Calculated properties

FeZrTe (#216) / r2SCAN meta-GGA / Te 5p orbital occupancy per atom: 4.2 / centre of gravity of the occupied Te 5p states with respect to the top of the valence band: -4.87 eV
CaHf4Ir5 (P4/mmm) / r2SCAN meta-GGA / Hf 5d orbital occupancy per atom: 2.9 / normalized first moment of the occupied Hf 5d projected density of states about E<sub>F</sub>: -3.79 eV / Ir 5d orbital occupancy per atom: 8.0 / normalized first moment of the occupied Ir 5d projected density of states about E<sub>F</sub>: -3.35 eV
Y<sub>5</sub>ScSe<sub>6</sub> (#12) / r2SCAN meta-GGA / Y 4d orbital occupancy per atom: 2.2 / Sc 3d orbital occupancy per atom: 1.9 / normalized first moment of the occupied Sc 3d projected density of states about E<sub>F</sub>: -2.98 eV / Se 4p orbital occupancy per atom: 4.6 / normalized first moment of the occupied Se 4p projected density of states about E<sub>F</sub>: -5.31 eV
Ni2ZnSn (Fm-3m) / r2SCAN meta-GGA / Sn 5p orbital occupancy per atom: 3.4 / normalized first moment of the occupied Sn 5p projected density of states about E<sub>F</sub>: -4.47 eV
Ca<sub>3</sub>Au<sub>8</sub>Si<sub>3</sub> (#12) / r2SCAN meta-GGA / Au 5d orbital occupancy per atom: 9.7 / normalized first moment of the occupied Au 5d projected density of states about E<sub>F</sub>: -5.04 eV / Si 3p orbital occupancy per atom: 3.3 / normalized first moment of the occupied Si 3p projected density of states about E<sub>F</sub>: -3.92 eV
Sc<sub>2</sub>Mg<sub>5</sub>Al (#38) / r2SCAN meta-GGA / Sc 3d orbital occupancy per atom: 2.2 / normalized first moment of the occupied Sc 3d projected density of states about E<sub>F</sub>: -1.08 eV / Al 3p orbital occupancy per atom: 3.3 / normalized first moment of the occupied Al 3p projected density of states about E<sub>F</sub>: -2.21 eV
V<sub>2</sub>MoPt<sub>8</sub> (#12) / r2SCAN meta-GGA / V 3d orbital occupancy per atom: 3.8 / normalized first moment of the occupied V 3d projected density of states about E<sub>F</sub>: -2.21 eV / Mo 4d orbital occupancy per atom: 5.1 / normalized first moment of the occupied Mo 4d projected density of states about E<sub>F</sub>: -3.37 eV / Pt 5d orbital occupancy per atom: 8.9 / normalized first moment of the occupied Pt 5d projected density of states about E<sub>F</sub>: -3.91 eV
Sc<sub>2</sub>NbRu<sub>5</sub>Si<sub>2</sub> (#127) / r2SCAN meta-GGA / Si 3p orbital occupancy per atom: 2.7 / normalized first moment of the occupied Si 3p projected density of states about E<sub>F</sub>: -4.26 eV
MgCdInCl<sub>5</sub> (#15) / r2SCAN+rVV10 / Cd 4d orbital occupancy per atom: 10 / centre of gravity of the occupied Cd 4d states with respect to the top of the valence band: -7.99 eV / In 5s orbital occupancy per atom: 2.0 / centre of gravity of the occupied In 5s states with respect to the top of the valence band: -1.85 eV / In 5p orbital occupancy per atom: 0.8 / Cl 3p orbital occupancy per atom: 5.7
PuSeI (#59) / r2SCAN+rVV10 / Pu 6d orbital occupancy per atom: 2.0 / Pu 5f orbital occupancy per atom: 5.3 / centre of gravity of the occupied Pu 5f states with respect to the top of the valence band: -0.69 eV / Se 4p orbital occupancy per atom: 4.4 / centre of gravity of the occupied Se 4p states with respect to the top of the valence band: -2.51 eV / I 5p orbital occupancy per atom: 5.2
CrFeB (#12) / r2SCAN meta-GGA / Cr 3d orbital occupancy per atom: 5.2 / normalized first moment of the occupied Cr 3d projected density of states about E<sub>F</sub>: -2.44 eV / Fe 3d orbital occupancy per atom: 6.7 / normalized first moment of the occupied Fe 3d projected density of states about E<sub>F</sub>: -2.99 eV / B 2p orbital occupancy per atom: 2.7 / normalized first moment of the occupied B 2p projected density of states about E<sub>F</sub>: -4.72 eV
Y<sub>2</sub>Ir<sub>4</sub>CuSi<sub>3</sub> (#115) / r2SCAN meta-GGA / Si 3p orbital occupancy per atom: 2.8 / normalized first moment of the occupied Si 3p projected density of states about E<sub>F</sub>: -4.46 eV